crystal & symmetry & system & theory & result \\
\hline
La₂Cu₂SnSi & P6̄m2 & - & r2SCAN & mean imaginary part of the interband dielectric function from 800 to 2500 nm 25 \\
MgZn₂O₃ & I4/mmm & (001) plane strained biaxially by +1.6% & MS-B86bl & E_strained − E_unstrained 3.364 meV atom⁻¹; mean in-plane stress σ_∥ (positive = tensile) 3.503 GPa \\